First-principles data

[r2SCAN] ScPd7 (I4/mmm, tetragonal): magnetic moment = 0.00 μB per formula unit
[r2SCAN] FeIr4Ni4 (I4/mmm, tetragonal) (remark: another spin order may be lower): total magnetic moment per formula unit = 5.77 μB
[r²SCAN+rVV10] LiCuNbBr7 (C2/m, monoclinic): total spin moment per formula unit = 0.00 μB
[r²SCAN+rVV10] BiSiSe3 (R-3, rhombohedral): magnetic moment = 0.00 μB/formula unit
[r²SCAN+rVV10] Sn4Se3S (Pm): magnetic moment = 0.00 μB per formula unit
[r²SCAN+rVV10] Cd2PI (Pna21): magnetic moment = 0.00 μB per formula unit
[r2SCAN] cryolite-type sodium hexafluoroscandate: total magnetic moment = 0.00 μB/formula unit
[PBE] TiSiCSn (Pmm2, orthorhombic) (remark: another spin order may be lower): net moment per formula unit = 1.20 μB
[r²SCAN+rVV10] CsPtI5 (C2/m, monoclinic): total moment μ_tot = 0.00 μB per formula unit
[HSEsol] YAgSe2 (R-3m, rhombohedral): net magnetic moment = 0.00 μB per formula unit
[r2SCAN] cadmium uranate (R-3m, rhombohedral): magnetic moment per formula unit = 0.00 μB
[r2SCAN] Hg2VO3 (C2/m, monoclinic): magnetic moment = 0.00 μB per formula unit
[r2SCAN] Ba2BeP2 (Ibam, orthorhombic): total spin moment per formula unit = 0.00 μB
[r2SCAN] NaHg (I4/mmm, tetragonal): total spin moment = 0.00 μB per formula unit
[PBEsol] VW3O8 (Immm, orthorhombic) (remark: another spin order may be lower): total magnetic moment = 0.65 μB/formula unit
[r²SCAN+U] Li12Fe3Ge(HPO4)4(PO4)4 (P-1, triclinic) (remark: the magnetic order is undecided): magnetic moment = 4.00 μB/formula unit